Calculated properties

[the learned potential PET-MAD, at its own relaxed structure and not DFT's] ThOsSe [F4̄3m, no. 216]: equilibrium volume predicted by a machine-learned interatomic potential = 23.55 Å3/atom, ML-potential formation energy at its own relaxed geometry = -0.332 eV/atom, MLIP E_hull (MLIP-relaxed structure) = 938 meV atom⁻¹